r2SCAN+U predicts that Na3NiFe5F18 [P321] has a unit-cell volume (Z = 1) of 337.2 Å³.
r2SCAN meta-GGA predicts that Ca2Ni2CuSi4 [Cmcm] has a conventional cell volume of 573.5 Å³ and a number of formula units Z of 4.
r2SCAN meta-GGA gives ZrCu6Al [P4/mmm] a volume of the unit cell (8 atoms) of 106.8 Å³ and a volume per atom of 13.35 Å³.
BEEF-vdW predicts that In2As2STe5 [R3m] has a unit cell volume (hexagonal axes) of 907.2 Å³ and a number of formula units Z of 3.
r2SCAN meta-GGA gives NaGa4 [I4/mmm] a conventional cell volume (10 atoms) of 197.7 Å³.
DFT (PBEsol) gives In4P3As [R3m] a unit cell volume (hexagonal axes) of 626.0 Å³ and a number of formula units Z of 3.
r2SCAN meta-GGA gives Ti5PtB8 [Pmmm] a cell volume (Z = 1) of 133.3 Å³.
DFT (PBEsol) predicts that Heusler YCu2In has a volume of the unit cell (16 atoms) of 279.4 Å³.
SevenNet-0 (machine-learned potential) gives LaNiSi [I4_1md] a unit cell volume (12 atoms) of 244.4 Å³ and a volume per atom of 20.36 Å³.
r2SCAN meta-GGA gives copper molybdate (CuMoO4) [Cmcm] a unit cell volume (Z = 4) of 306.2 Å³.
DFT (PBEsol) predicts that HfV3Pb2C2 [P3m1] has a conventional cell volume (8 atoms) of 119.0 Å³.
r2SCAN+rVV10 predicts that RbTaW4S10 [Amm2] has a unit cell volume of 759.4 Å³ and a number of atoms in the cell of 32.
DFT (PBEsol) gives InGa2As3 [P3m1] a cell volume V (12 atoms) of 294.6 Å³ and a volume per atom of 24.55 Å³.
r2SCAN meta-GGA predicts that LaBeSi2 [C2/m] has a unit-cell volume (Z = 4) of 307.0 Å³.
r2SCAN+U gives KDy2NiO5 [Immm] a unit-cell volume (Z = 2) of 235.1 Å³ and a volume per atom of 13.06 Å³.
PET-OMat-S (machine-learned potential) predicts that La2FeAlO6 [Fm-3m] (remark: not the ground state) has a cell volume V (40 atoms) of 448.9 Å³.